Computed values

When In3VO6 [No. 206] (temperature: 300, grain: 20) is calculated with Boltzmann equation in r²SCAN+U (remark: without scattering by spins), the average lattice thermal conductivity at 300 K from the Boltzmann transport equation with r2SCAN+U is 2.07 W/m-K, the minimum over directions of the lattice thermal conductivity κ_l at 300 K from Boltzmann transport using r2SCAN with a Hubbard U correction is 2.07 W/m-K, the κ_lat anisotropy ratio (max/min) at 300 K from BTE calculations using r2SCAN with a Hubbard U correction is 1.00 and the average κ_lat (r2SCAN+U, 300 K, grain size 20 nm) is 1.68 W/m-K.